1. tetragonal Ca-Mg-Au compound CaMg₂Au₄ (No. 139): r²SCAN 11 component of the elastic stiffness tensor in Voigt notation 143 GPa, 12 component of the elastic stiffness tensor in Voigt notation 81.0 GPa, 13 component of the elastic stiffness tensor in Voigt notation 47.1 GPa, 33 component of the elastic stiffness tensor in Voigt notation 135 GPa, 44 component of the elastic stiffness tensor in Voigt notation 19.2 GPa, 66 component of the elastic stiffness tensor in Voigt notation 31.1 GPa